Crystal, Symmetry, Case, Theory, Cell volume per atom [Å3/atom]
AgAu4PdSn2, "Pm, monoclinic", "ordered, space group Pm, 56% unlike pairs", DFT (r2SCAN), 18.6
Zr5Al3P, "P63/mcm, hexagonal", -, DFT (r2SCAN), 19.9
Y6Bi3SbSe2, "C2/m, monoclinic", -, r2SCAN+rVV10, 28.3
TlIn7Ga16N24, "Pm, monoclinic", -, hybrid DFT (HSE06), 12.6